{"formula": "RhNi5Cu4", "sg": "P4/mmm", "xc": "PBEsol+DMFT", "electronic heat capacity coefficient [mJ/(mol K²)]": 48.23}
{"formula": "Cu3Rh3Se8", "sg": "R-3m", "xc": "r²SCAN", "energy above the convex hull [meV atom⁻¹]": 29, "energy of cohesion [eV/atom]": 3.83, "DOS(E_F) [per eV per atom]": 0.80, "γ_bare [mJ/(mol K²)]": 26.3, "ρ [g/cm³]": 6.88}